First-principles data

compound & space group & functional & width of the photon-energy range with hyperbolic dispersion [eV] & average interband dielectric loss factor ε″ over the 800–2500 nm band \\
\hline
tetragonal Ni5SeZn & P4/mmm & DFT (r2SCAN) & 0.00 & 77 \\
hexagonal Cr3SiTi2 & P63/mmc & DFT (r2SCAN) & 0.00 & 49 \\
Ca2Ni4GaSn3 & P-4m2 & DFT (r2SCAN) & 0.00 & 30 \\
orthorhombic AgGa5Zn6 & Pmmm & DFT (r2SCAN) & 0.00 & 67 \\
orthorhombic CaPdZn2 & Pnma & DFT (r2SCAN) & 0.00 & 39 \\
Sr2Ga2Ge3 & Cmcm & DFT (r2SCAN) & 0.00 & 40 \\
tetragonal Al9Mg2Zn & P4/mmm & DFT (r2SCAN) & 0.00 & 62 \\
orthorhombic SiTe2Y3 & Immm & r2SCAN+rVV10 & 0.00 & 2.3 \\
orthorhombic AgCl4CsTl & Cmcm & r2SCAN+rVV10 & 0.50 & 4.6 \\
La6SbP2S3 & C2/m & r2SCAN+rVV10 & 0.00 & 3.1 \\
LaIrZn2 & R3m & DFT (r2SCAN) & 0.00 & 39 \\
hexagonal CaHg2 & P6/mmm & DFT (r2SCAN) & 0.09 & 22 \\
Ca4Ag2ZnIn & R-3m & DFT (r2SCAN) & 0.00 & 20 \\
monoclinic Mg7Pd4Sr3 & C2/m & DFT (r2SCAN) & 0.00 & 40 \\
rhombohedral BiLa2Se & R-3m & r2SCAN+rVV10 & 0.00 & 5.9 \\
rhombohedral LaS8Zr4 & R-3m & DFT (r2SCAN) & 0.91 & 3.6 \\